Simulation summary

PBEsol+SOC run on Au5K (P6/mmm) finished: λep = 0.24, relative contribution of the three lowest phonon branches to λ = 30 %, superconducting Tc = 0.00 K, superconducting critical temperature Tc (anisotropic calculation) = 0.00 K, electronic specific heat coefficient γ including electron-phonon enhancement = 4.2 mJ/(K² mol of formula units), DOS at EF summed over both spin channels = 0.24 per eV per atom
r2SCAN meta-GGA run on Y4Ni2Zn3 (P2/m) finished: ħω_p = 3.52 eV, r.m.s. Fermi speed = 3.95 ×10⁵ m/s, ρλ = 16.9 ×10⁻¹⁶ Ω m², minimum plasma energy ħω_p = 2.77 eV, maximum Drude plasma frequency = 4.23 eV, product of resistivity and electron mean free path along the most favourable axis = 12.9 ×10⁻¹⁶ Ω m²
r2SCAN+rVV10 with HSE06 band edges run on Mo0.25W0.75S2/ZrS2 vdW heterojunction finished: conduction band discontinuity ΔEc (positive if higher in Mo0.25W0.75S2) = 1.06 eV
r2SCAN+rVV10 run on BiLaSb (Cmcm) finished: reflectance dip wavelength = 670 nm, reflectance at the dip = 48 %